LuWO4 (P2/c) by HSE06 -> unit cell volume 141.6 Å³, number of atoms in the cell 12, volume per atom 11.80 Å³
tetragonal CoZrF$_6$ (I4/m, tetragonal) by GGA-PBEsol -> unit cell volume (16 atoms) 256.0 Å³, volume per atom 16.00 Å³
LaY2B6 (R-3m) by PET-OMat-S (machine-learned potential) -> volume of the conventional unit cell (hexagonal axes) 345.4 Å³, number of atoms in the cell 27
orthorhombic La$_3$Pd$_2$Ge$_2$ (Immm, orthorhombic) by r²SCAN -> cell volume V (Z = 2) 357.0 Å³, volume per atom 25.50 Å³